Compound & Symmetry & Method & Remark & Result \\
\hline
YP$_{12}$I$_{3}$ & P$\bar{1}$ & r2SCAN+rVV10 & - & unit cell volume 1642 Å³; number of atoms in the cell 64; volume per atom 25.65 Å³ \\
antifluorite PbMg$_{2}$ & - & MACE-MPA-0 (machine-learned potential) & - & unit cell volume (12 atoms) 330.5 Å³; volume per atom 27.54 Å³ \\
AlMg$_{2}$BiO$_{6}$ & R3 & r²SCAN & - & unit cell volume (hexagonal axes, 30 atoms) 317.7 Å³ \\
Al$_{2}$GaP$_{2}$As & P3m1 & MACE-MPA-0 (machine-learned potential) & - & unit cell volume (Z = 1) 129.6 Å³; volume per atom 21.60 Å³ \\
ScInF6 & R-3 & r²SCAN & - & unit cell volume (hexagonal axes, Z = 3) 366.7 Å³; volume per atom 15.28 Å³ \\
SmK$_{3}$Cl$_{6}$ & R3 & r2SCAN+rVV10 & - & unit cell volume (hexagonal axes, Z = 3) 973.8 Å³; volume per atom 32.46 Å³ \\
Au$_{4}$KRbP$_{2}$ & I$\bar{4}$ & rMS-RPBEl & doubtful: it relaxed to a cell whose proportions differ from the given one's by over 8% & unit cell volume 529.5 Å³; number of formula units Z 2; volume per atom 33.09 Å³ \\
BaCaTi$_2$O$_6$ & No. 25 & rigid-ion Morse (force field) & doubtful & unit cell volume 121.1 Å³; number of formula units Z 1 \\